Computed values

Formula, Space group, Theory, Result
NbMoS3Se, P3m1, HSE06+D3(BJ), unit cell volume (6 atoms) 107.2 Å³
In5P2As3, Cm, PBEsol, conventional cell volume 541.4 Å³; number of formula units Z 2; volume per atom 27.07 Å³
HfTi2Ni3Sn3, Imm2, SevenNet-0 (machine-learned potential), unit cell volume 325.4 Å³; number of formula units Z 2
D022 TiAl3, -, rev-vdW-DF2, volume of the conventional unit cell (Z = 2) 127.2 Å³
MgBe2Zn3Se6, P31m, PET-OMat-S+D3(BJ) (machine-learned potential), unit cell volume 251.8 Å³; number of atoms in the cell 12
In2SiBr6, Fm-3m, optB86b-vdW, volume of the unit cell (36 atoms) 1025 Å³
TaMo3S5Te3, P3m1, rev-vdW-DF2, conventional cell volume 249.7 Å³; number of formula units Z 1
IrInGa, Pnma, r²SCAN, cell volume V 205.3 Å³; number of formula units Z 4
Fe2CoNi, Imm2, PBE, unit cell volume (8 atoms) 90.52 Å³
Ta2Nb2ZrWN6, P-6, PBE, unit cell volume 140.0 Å³; number of atoms in the cell 12
rock-salt GaN, Fm-3m, r²SCAN, cell volume 75.60 Å³; number of formula units Z 4; volume per atom 9.450 Å³
RbGeBr3, R3m, r2SCAN+rVV10, "cell volume V (hexagonal axes, 15 atoms) 504.8 Å³; volume per atom 33.65 Å³"